First-principles data

With PET-OMAD-S (machine-learned potential), we obtain for Ga<sub>2</sub>Al<sub>3</sub>P<sub>4</sub>As (Imm2) a cell volume (20 atoms) of 415.7 Å³.
Calculations on AgAu<sub>2</sub>InBi<sub>2</sub> (P-4m2) with GGA-PBEsol yield a unit cell volume (Z = 1) of 148.2 Å³.
Calculations on wurtzite MgSe with DFT-LDA yield a unit-cell volume (Z = 2) of 103.4 Å³.
With GGA-PBE, we obtain for W3Pt (Pm-3m) a unit-cell volume (4 atoms) of 63.47 Å³.
With DFT-LDA, we obtain for HfNbCN (P3m1) a unit cell volume of 44.06 Å³ and a number of formula units Z of 1.
With GGA-PBEsol, we obtain for IrPt<sub>3</sub>Si<sub>4</sub> (Pm) a unit cell volume (8 atoms) of 116.8 Å³ and a volume per atom of 14.61 Å³.
Calculations on MoTaAlC (P6<sub>3</sub>mc) with HISS+SOC yield a conventional cell volume (Z = 2) of 107.9 Å³.
Calculations on TlLaOSe (R-3m) with r2SCAN+rVV10 yield a unit cell volume (hexagonal axes) of 596.4 Å³ and a number of formula units Z of 6.
With GGA-PBEsol, we obtain for CdHg<sub>3</sub>Se<sub>2</sub>Te<sub>2</sub> (R3m) a cell volume V (hexagonal axes) of 755.1 Å³ and a number of formula units Z of 3.
Calculations on Ag<sub>2</sub>IrWO<sub>6</sub> (R-3) with r²SCAN yield a cell volume V (hexagonal axes) of 344.4 Å³ and a number of formula units Z of 3.
Calculations on LuNiF<sub>5</sub> (C2/c) with GGA-PBEsol yield a cell volume V of 383.9 Å³, a number of formula units Z of 4 and a volume per atom of 13.71 Å³.
Calculations on TaNbN2 (P-6m2) with PET-OMat-S (machine-learned potential) yield a unit cell volume of 44.10 Å³, a number of atoms in the cell of 4 and a volume per atom of 11.02 Å³.
Calculations on ZrSiS (P4/nmm) with LAK yield a volume of the unit cell (Z = 2) of 105.5 Å³.
Calculations on Li2BaSnSe4 (I-42m, no. 121) with GGA-PBE yield a unit cell volume of 443.4 Å³ and a number of atoms in the cell of 16.
With PET-OMAD-S+D3(BJ) (machine-learned potential), we obtain for GaAl<sub>5</sub>P<sub>4</sub>As<sub>2</sub> (Cm) a volume of the unit cell of 495.1 Å³ and a number of formula units Z of 2.
Calculations on CaPb<sub>2</sub>WO<sub>6</sub> (P2<sub>1</sub>/c) with r²SCAN yield a volume of the conventional unit cell of 282.4 Å³ and a number of atoms in the cell of 20.